formula & symmetry & method & result \\
\hline
Rh$_3$Tl$_4$ & R$\bar{3}$m, #166 & LDA & volume of the conventional unit cell (hexagonal axes) 395.9 Å³; number of formula units Z 3 \\
NaPuWMoO$_8$ & I$\bar{4}$, #82 & r²SCAN+U & volume of the conventional unit cell 319.4 Å³; number of formula units Z 2; volume per atom 13.31 Å³ \\